Within r2SCAN meta-GGA, F12 Li3 Na1 Zn4 [#204] is found to have a quadrupole asymmetry parameter for zinc of 0.00, a magnitude of the Zn quadrupole coupling constant of 0.756 MHz, a frequency of the uppermost Zn NQR line of 0.227 MHz, a V_zz at the F nucleus of 7.31 ×10²¹ V/m² and a quadrupole asymmetry parameter for fluorine of 0.44.
ordered Mg₀.₇₅Zn₀.₂₅S [#215] was studied in r2SCAN meta-GGA, where its quadrupole asymmetry parameter for sulfur equals 0.00, its magnitude of the S quadrupole coupling constant equals 7.04 MHz and its frequency of the uppermost S NQR line equals 3.52 MHz.
Within r2SCAN meta-GGA, Hf6IrBi2 [P-62m] is found to have a quadrupole asymmetry parameter for bismuth of 0.00.
Within r2SCAN meta-GGA, BaSrCaAg [P4mm] is found to have a quadrupole asymmetry parameter for calcium of 0.00.
Within r2SCAN meta-GGA, HfAuSi [Cmcm] is found to have a quadrupole asymmetry parameter for hafnium of 0.76, a magnitude of the Hf quadrupole coupling constant of 434 MHz, a frequency of the uppermost Hf NQR line of 87.2 MHz and a V_zz at the Si nucleus of -1.96 ×10²¹ V/m².
Within r²SCAN+rVV10, BaSr2Ga2 [Cmc21] is found to have a quadrupole asymmetry parameter for barium of 0.11.
Within r2SCAN meta-GGA, Al2 Cr1 Cu4 Ti1 [#123] is found to have a quadrupole asymmetry parameter for copper of 0.68, a magnitude of the Cu quadrupole coupling constant of 2.91 MHz and a frequency of the uppermost Cu NQR line of 1.56 MHz.
Within r2SCAN meta-GGA, Hf1 Nb2 Pd5 Pt4 [#139] is found to have a quadrupole asymmetry parameter for hafnium of 0.00, a V_zz at the Nb nucleus of -3.75 ×10²¹ V/m² and a quadrupole asymmetry parameter for niobium of 0.00.